Calculated properties

With r²SCAN+rVV10, we obtain for MoSi2(101) [I4/mmm] covered by NbIr(101) [P4/mmm] a work of separation W_sep of 4.02 J m-2, a shortest distance across the interface of 2.26 angstrom and a work function difference (NbIr minus MoSi2) of -0.71 eV. With r2SCAN, we obtain for Pt2P2S3 [C2/c] a ρ of 6.48 g cm⁻³, a formation energy with respect to competing phases of 38 meV atom⁻¹ and an E_coh of 4.37 eV per atom. Calculations on migration of the O vacancy in lanthanum aluminum oxide (rhombohedral, q = +2) with CCSD(T) embedded in RPA+ (remark: not checked against measurements) yield a barrier height for a single migration step of 2.68 Å (shortest jump length) of 0.73 eV. With r2SCAN, we obtain for ZnCu2Ca5 [I4/mcm] an electron occupation of the 3d subshell per copper atom of 9.9, an EF-referenced center of mass of the occupied Cu 3d partial DOS of -3.03 eV, an electron occupation of the 3d subshell per zinc atom of 10 and an EF-referenced center of mass of the occupied Zn 3d partial DOS of -7.10 eV. With r2SCAN, we obtain for GaMg8 [I4/mmm] a theoretical electronic band gap of 0.00 eV. Calculations on Cu2Pt4Co [Cmmm] with r2SCAN yield a μ_0M_s of 0.34 T and a spin polarization at EF of -32 %. With r2SCAN, we obtain for Y2CSe [R3m] (T/K = 600) a median mean free path of heat-carrying phonons of 12 nm, a thermal-conductivity-weighted median phonon group velocity of 3.0 km s⁻¹ and a median lifetime of heat-carrying phonons of 4.0 ps. With r²SCAN with HSE06 band edges, we obtain for Pd on Cu's site in BiCuPdSe3 [P212121] an E(+/0) - E_VBM of 0.44 eV, an E_CBM - E(+/0) of 0.56 eV, an E(0/-) - E_VBM of 0.60 eV and an E_CBM - E(0/-) of 0.40 eV. With r2SCAN, we obtain for TaSBr [F-43m] an average volume per atom of 22.6 Å^3/atom. With r²SCAN with HSE06 band edges, we obtain for Cl substituting for O (Cl_{O}) in Cs3IO5 [Cmcm] (Wyckoff site 8g, x = 0.19, y = 0.75, z = 0.25) a no. of unpaired e⁻ (charge +1) of 0.00, a no. of unpaired e⁻ (charge 0) of 1 and a no. of unpaired e⁻ (charge -1) of 0.00. Calculations on Ta2ZnTiLa2O2 [P-4m2] with PBEsol yield a density of states N(E) averaged over approximately EF ± 0.2 eV of 1.363 states/eV per atom. Calculations on AlMn5Zr2B2 [P4/mbm] with r2SCAN yield a Zr magnetic moment of -0.33 μ_B, an Al magnetic moment of -0.09 μ_B and a B magnetic moment of -0.19 μ_B. Calculations on Sn3TeSeS [P21/m] with HSE06+SOC yield an intrinsic conductivity normalised by the relaxation time τ at room temperature of 5.9e-05 ×10¹⁸ per Ω m s, an intrinsic conductivity normalised by the relaxation time τ at 600 K of 0.030 ×10¹⁸ per Ω m s and an intrinsic conductivity normalised by the relaxation time τ at 900 K of 0.31 ×10¹⁸ per Ω m s. With r²SCAN+rVV10 with HSE06 band edges, we obtain for N substituting for Se (N_{Se}) in InBiBa2Se5 [Cmc2_1] (site at 0 0.04 0.63, multiplicity 4, Wyckoff letter a) (remark: further charges may be stable) a no. of unpaired e⁻ (charge 0) of 1 and a no. of unpaired e⁻ (charge -1) of 0.00. With HSE06, we obtain for UKCs2Te4 [P2/m] a theoretical Eg^dir of 1.04 eV. With r2SCAN, we obtain for Al3Au8La3 [C2/m] an imaginary part of the dielectric constant due to interband transitions at 0.5 eV of 86, an imaginary part of the dielectric constant due to interband transitions at 0.75 eV of 57, an imaginary part of the dielectric constant due to interband transitions at 1 eV of 43, an imaginary part of the dielectric constant due to interband transitions at 1.25 eV of 31, an imaginary part of the dielectric constant due to interband transitions at 1.5 eV of 21 and an imaginary part of the dielectric constant due to interband transitions at 2 eV of 15.